Compound  Symmetry  System  Method  Result
GaAlBi  P2₁/m  -  r2SCAN meta-GGA  occupied Bi 6s band centre relative to EF -10.77 eV; Bi 6p orbital occupancy per atom 3.1; occupied Bi 6p band centre relative to EF -2.79 eV
ScHf₅Pd₁₆Si₇(101) slab  I4mm  -  r2SCAN meta-GGA  surface energy 1.80 J/m²
CoNb₃(PO₄)₆  P1  -  r2SCAN+U  E_form -2.57 eV/atom
FePd₆Au₂  C2/m  -  r2SCAN meta-GGA  shear elastic modulus 52.0 GPa; tensile modulus 142 GPa; Poisson's ratio σ 0.37; crystal density 13.2 g/cm³; bulk modulus B 177 GPa; universal anisotropy index A^U 1.5
Sc₃Te₂Se₂  C2/m  -  r2SCAN-L  average DOS within approximately ±0.2 eV of the Fermi level 0.367 states/eV per atom
Al₂SeSCl₂  Pm  -  DFT-LDA  harmonic mean of the directional hole effective masses 1.224 m0
TlMnBrCl₂  P4/mmm  -  HSE06 hybrid DFT  calculated smallest direct gap 4.67 eV; calculated SOC-corrected band gap 4.24 eV
BaP2O6  P21/c  -  r2SCAN meta-GGA  mean Bader atomic volume of barium 24.1 Å^3; mean Bader atomic volume of phosphorus 2.9 Å^3; mean Bader atomic volume of oxygen 16.0 Å^3
Y2ZrO5  Pnma  -  r2SCAN meta-GGA  volume per atom 11.8 Å^3/atom
Sr2Pb3  P4/mbm  -  r2SCAN meta-GGA  average Bader charge of Sr 1.35 e; average Bader charge of Pb -0.90 e
Ti2NiPd6  Fmmm  -  r2SCAN meta-GGA  average Bader charge of Ti 1.56 e; average Bader charge of Ni -0.18 e; average Bader charge of Pd -0.49 e
Cd4SeS3  Pmn21  S on Cd's site, site 2a at 0 0.82 0.48, in the growth that favours it most  r2SCAN+rVV10 with HSE06 band edges  formation energy for EF in the middle of the band gap 2.21 eV
Ca3Pd3Zn2  Cmcm  -  r2SCAN meta-GGA  bulk resistivity times mean free path along the axis where the product is largest 33.3 ×10⁻¹⁶ Ω m²
K₃TaSeTe₃  R3m  +0.8% uniaxial deformation along [11̄00]  GGA-PBEsol  ΔE vs. the undeformed cell -0.065 meV per atom; longitudinal stress in uniaxial tension (+) or compression (−) -0.086 GPa
Na₅AsS₄Cl₂  Amm2  -  HSE06 hybrid DFT  calculated smallest direct gap 3.25 eV; calculated SOC-corrected band gap 3.22 eV
VNi₅  C2/m  -  r2SCAN meta-GGA  crystal density 8.889 g/cm³; average nearest-neighbor distance ⟨dNN⟩ 2.449 Å; lattice parameter a 7.893 Å; b 3.458 Å; c 4.984 Å; conventional unit cell angle β 108.9 degrees
RuIrCo  P3m1  -  PBEsol+SOC  net magnetic moment μ 0.50 Bohr magnetons per atom
GaH2P3O10·2H2O  P2/c  -  r2SCAN+rVV10  conduction-band effective mass 0.51 m0
ScAl₃B₂N₆  P3m1  10 GPa  GGA-PBEsol  harmonic mean of the directional hole effective masses 0.890 m0
Cu₂ZnGeSe₂S₂(010) slab  Pmn2₁  -  r2SCAN meta-GGA  surface ionization energy 5.01 eV
FrRbK₂OCl₂  I4mm  -  r2SCAN meta-GGA  lowest zone-centre optic mode frequency (negative when imaginary) 33.59 1/cm; one-third of the trace of the high-frequency dielectric tensor 2.591; long-wavelength index of refraction (isotropic average) 1.610
Li₄NiSi₂O₇  P1  -  r2SCAN+U  electron effective mass for density of states calculations 17 m0; Nc at 300 K 1.7e+21 cm⁻³; CB1–CB2 separation within the CBM spin channel 0.38 eV; effective mass of holes 15 m0; hole density-of-states effective mass 16 m0; effective density of states in the valence band at 300 K 1.6e+21 cm⁻³
InGe₂Te₃  Immm  ε_biax = +3% in the (001) plane, all other strains zero  DFT-LDA  average DOS within approximately ±0.2 eV of the Fermi level 0.384 states/eV per atom
C₁₅H₉NO₂  P1̄  -  HSE06 hybrid DFT  calculated smallest direct gap 1.63 eV; calculated SOC-corrected band gap 1.63 eV